First-principles data

According to r2SCAN meta-GGA, F₄LiSb(110) surface [P2₁3, cubic] (F-terminated, with Li beneath) has a surface energy of 0.38 J/m².

At the r2SCAN+rVV10 level, NiTi₃Zn₂(101̄1) surface [P3̄m1, trigonal] shows a surface energy of 2.18 J/m².

According to r2SCAN meta-GGA, LiNi₄Zn₈(101) surface [I4/mmm, tetragonal] (no spin) has a surface energy of 1.52 J/m².

At the r2SCAN+D4 level, CHf₂I₂(0001) surface [P3̄m1, trigonal] shows a surface energy of 0.12 J/m².

According to r2SCAN meta-GGA, Fe₃NiZr₂(210) surface [P4̄3m, cubic] has a surface energy of 2.35 J/m².

At the r2SCAN meta-GGA level, the (114) surface of Si2BP [I-42d] (remark: may be polar) shows a surface energy of 1.76 J/m².

According to r2SCAN meta-GGA, the (010) surface of CuGeAsTe [Pca21] has a surface energy of 0.26 J/m².

According to r2SCAN+rVV10, BaCu₂O₂(100) surface [I4₁/amd, tetragonal] has a surface energy of 0.79 J/m².

According to r2SCAN meta-GGA, HfZr(202̄1) surface [P6̄m2, hexagonal] has a surface energy of 1.93 J/m².

According to r2SCAN+rVV10, the (101) surface of HfTe4 [P4/mcc] (ending in Te over Te and Hf) has a surface energy of 0.50 J/m².

At the r2SCAN+D3(BJ) level, CdSe₄TeZn₄(010) surface [Imm2, orthorhombic] (8.2 Å film) (remark: doubtful: it includes the strain energy of another functional's geometry) shows a surface energy of 0.49 J/m².

At the DFT-LDA level, the (110) surface of Ti4CuGa5 [P4/m] (4.4 Å film) (remark: doubtful: it includes the strain energy of another functional's geometry) shows a surface energy of 2.25 J/m².

According to r2SCAN meta-GGA, BeLiP(001) surface [P4/nmm, tetragonal] has a surface energy of 0.43 J/m².

According to r2SCAN meta-GGA, the (110) surface of Cr5Si3 [I4/mcm] (ending in half a plane of Si over 2 Cr) has a surface energy of 1.75 J/m².

At the DFT (PBEsol) level, AgCu₄Pt₂(112̄0) surface [R3m, rhombohedral] (5.4 Å film) shows a surface energy of 1.90 J/m².

At the r2SCAN meta-GGA level, O₄RuSr(114) surface [I4₁/a, tetragonal] (remark: perhaps lowered by a distortion) shows a surface energy of 0.52 J/m².

At the PET-OMat-S (machine-learned potential) level, InSn₂Y₂(100) surface [P4/mbm, tetragonal] (15.4 Å film) shows a surface energy of 0.70 J/m².

According to r2SCAN meta-GGA, the (01-11) surface of Li8Sb [P-3m1] has a surface energy of 0.60 J/m².

According to DFT (PBEsol), the (110) surface of ZrCu2Zn [Fm-3m] (6.5 Å film) has a surface energy of 1.90 J/m².

At the r2SCAN meta-GGA level, Mo₁₂Si₂₃V(011) surface [P1, triclinic] shows a surface energy of 2.00 J/m².

According to r2SCAN meta-GGA, Ga₁₅NbO₃₂Sn₈(121̄) surface [P1, triclinic] (remark: perhaps lowered by a distortion) has a surface energy of 0.70 J/m².

At the r2SCAN meta-GGA level, the (211) surface of K6Mg3As4S12 [I-43d] (remark: may be polar) shows a surface energy of 0.49 J/m².

According to r2SCAN meta-GGA, the (101) surface of Ba2CaWO6 [I4/m] (ending in half a plane of Ca over BaO) has a surface energy of 1.17 J/m².

According to r2SCAN meta-GGA, N₂O₃Zr₃(221̄) surface [C2/c, monoclinic] has a surface energy of 1.10 J/m².

At the r2SCAN+rVV10 level, the (100) surface of Ba3As4 [Fdd2] (ending in As over As and 3 Ba) shows a surface energy of 0.57 J/m².

According to r2SCAN+rVV10, AgLiMgSi(111) surface [F4̄3m, cubic] has a surface energy of 0.74 J/m².

According to r2SCAN meta-GGA, the (100) surface of Cu2AlBSe4 [I-4] (8.1 Å film) (remark: doubtful: the cells may differ in a second way, such as a distortion that only some of them made, so their differences needn't come from the stated change) has a surface energy of 0.87 J/m².

According to r2SCAN meta-GGA, Ce₃CuGeS₇(101̄0) surface [P6₃, hexagonal] (S-terminated, with S and Ce beneath) has a surface energy of 0.63 J/m².

At the r2SCAN+rVV10 level, FeSSe(011) surface [Pmn2₁, orthorhombic] (no spin) (remark: may be polar) shows a surface energy of 1.52 J/m².

According to r2SCAN meta-GGA, Cr₃Pt₃Ti₂(001) surface [Pmmm, orthorhombic] has a surface energy of 2.22 J/m².

At the rMS-RPBEl level, CdSe₂Te₂Zn₃(112̄0) surface [P3m1, trigonal] (4.2 Å film) (remark: doubtful: it includes the strain energy of another functional's geometry) shows a surface energy of 0.06 J/m².

According to HSE06 hybrid DFT, Rh₅Sn(010) surface [Cmmm, orthorhombic] (17.4 Å film) (remark: doubtful: it includes the strain energy of another functional's geometry) has a surface energy of 2.51 J/m².